Calculated properties

Task: estimate the r²SCAN result for Co3CuGe4La2 (#115).
Answer: maximum ρλ over the transport axes 30.5 ×10⁻¹⁶ Ω m²

Task: estimate the HSE result for B2BiO6Y (#148).
Answer: calculated minimum direct band gap 5.27 eV, calculated SOC-corrected band gap 4.32 eV and calculated SOC-corrected minimum direct gap 4.42 eV